Computed values

HSE predicts that C3H7N2NaO5 (No. 19) has a calculated bandgap of 5.40 eV. r²SCAN gives CuNi (No. 141) a magnetic moment of 0.25 Bohr magnetons per atom. r²SCAN gives Ba2TmCu3O6 (P4/mmm) a shear modulus of 48.4 GPa, an elastic modulus (E) of 126 GPa, a Poisson's ratio σ of 0.30, a density of 6.97 g/cc, a bulk modulus of 96.3 GPa and a universal elastic anisotropy (AU) of 1.7. linear response in r2SCAN gives orthorhombic Y3Ge5 an electron-phonon coupling constant of 0.84. SevenNet-0 (machine-learned potential) predicts that La2Pd2PBiO2 (P4mm) (remark: doubtful: it relaxed to a cell whose proportions differ from the given one's by over 8%) has a minimum optical phonon frequency ω_min at the Γ point (imaginary modes negative) of 42.34 1/cm. GGA-PBEsol predicts that the (100) surface of MgHg4STe4 (I-4m2) (6.8 Å film) has a calculated bandgap of 0.69 eV. HSE predicts that the (001) Sc2Sr3O5Te surface (No. 123) (terminated by a half layer of Te, with Sr beneath, from the bulk band edges) has a CBM depth below vacuum of 3.04 eV. r2SCAN+SOC gives GaPOS3 (No. 1) a spin-orbit-induced spin splitting in the valence band of 14 meV and a conduction band spin-splitting energy of 10 meV. MS0 gives a (110)-oriented film of LaCaS2 (approximately 12 Å thick, {100} in cubic notation, with lead replacing the outermost calcium) a vacuum work function of 1.94 eV. r²SCAN predicts that the (332) PtTa4P surface (No. 124) has a vacuum work function of 4.32 eV. DD-RSH-CAM gives Ru_{Zr} in zirconium(IV) oxide (ZrO2) (No. 137) (remark: further charges may be stable) a ⟨ħω⟩ (e⁻ capture, initial q = 0) of 68 meV and a peak photon energy emitted if electron capture by the 0 charge state is radiative of 2.12 eV. r²SCAN gives Ge in dilute solid solution in Cu7Ni (No. 225) (remark: it replaces Cu; with a chemical potential of 0.0 eV for the replaced atom) a heat of solution ΔH_sol from the pure element of -0.28 eV. r²SCAN gives Ir5Ru (No. 123) an average volume per atom of 14.1 Å³ per atom. GGA-PBEsol gives the (100) Ga2BAs3 surface (No. 119) (3.8 Å thick film) a surface energy σ of 0.60 J/m^2. r2SCANh predicts that ordered ZnTe0.5S0.5 (No. 122) has an average volume per atom of 23.7 Å³ per atom. HSE06+SOC predicts that electrons in the conduction band of AgPSe3F6 (No. 12) has a Seebeck coefficient at room temperature and a carrier concentration of 1e+18 cm⁻³ of -601 μV/K, a Seebeck coefficient at room temperature and a carrier concentration of 1e+19 cm⁻³ of -404 μV/K, a Seebeck coefficient at room temperature and a carrier concentration of 1e+20 cm⁻³ of -211 μV/K and a Seebeck coefficient at room temperature and a carrier concentration of 1e+21 cm⁻³ of -55 μV/K. bond-order (force field) gives ordered CdSe0.5Te0.5 (No. 156) (ε_biax = +1% in the (11-20) plane) an average volume per atom of 31.0 Å³ per atom. mBEEF gives NaCuC2 (P4/mmm) (+1% uniaxial strain along [100], other dimensions held) an energy relative to the unstrained structure of 0.246 meV/atom and a tension-positive uniaxial stress of 0.587 GPa. r2SCAN+rVV10 predicts that Hg3K2Ge2S8 (No. 41) has an average net Bader charge per K atom of 0.84 e, an average net Bader charge per Hg atom of 0.57 e, an average net Bader charge per Ge atom of 1.43 e and an average net Bader charge per S atom of -0.78 e. r2SCAN+rVV10 gives AsP3 (No. 6) a heat of formation of 0.04 eV atom⁻¹. r2SCAN+U predicts that the (101) NiNaK2F6 surface (No. 139) (terminated by a half layer of Na, with K beneath) has a local moment on the nickel atoms nearest the surface of 0.92 μ_B. r2SCAN+rVV10 gives MnBa4Sb4 (No. 137) a magnetic moment of 0.34 Bohr magnetons per atom. r2SCAN with HSE06 band edges predicts that Ho_{Lu} in beta-lutetium disilicate (growth conditions giving the lowest defect formation energy) has a charge-state 0 formation energy (EF at the VB maximum) of 0.03 eV. r2SCAN+rVV10 predicts that a-Si60C40 (at.%, mass density 2.417 g cm⁻³) (remark: a learned potential made the glass) has a mean Born effective charge (BEC) on carbon atoms of -2.93 e and a mean Born effective charge (BEC) on silicon atoms of 1.95 e. r2SCAN and r2SCAN+rVV10 gives cadmium(II) telluride (CdTe) (remark: signs depend on the cell's orientation) an electronic contribution to the electro-optic coefficient r41 of -4.96 pm/V. r2SCAN+rVV10 with HSE06 band edges predicts that Cu3NbSe4(110) on cubic CdS(110) has a band offset VBM(Cu3NbSe4) − VBM(CdS) of 1.22 eV and a band offset CBM(Cu3NbSe4) − CBM(CdS) of 1.26 eV. r²SCAN predicts that ReNbZrSiO10 (No. 77) has a density of 5.02 g/cc, a decomposition energy ΔEd (compound minus competing phases) of 191 meV/atom and a cohesion energy of 6.29 eV atom⁻¹. HSE gives the (10-10) surface of Cs2PbCl6 (P-3m1) (18.9 Å film) a calculated Eg^dir of 2.821 eV. GGA-PBEsol gives neutral V_{S} in Ag2BaGeS4 (No. 23) (32 atoms per supercell, pure elements as reference) a formation enthalpy of 1.66 eV. GGA-PBEsol predicts that InCdSbS (No. 8) has a maximum zone-centre phonon frequency ω_max of the modelled cell of 272.0 1/cm. HSE predicts that Ag2SrO3 (No. 59) has a calculated bandgap of 0.00 eV. HSE predicts that Zn4Pt5Co (No. 123) (+1% biaxial strain parallel to (001), zero out-of-plane strain) has a magnetic moment of 0.28 Bohr magnetons per atom.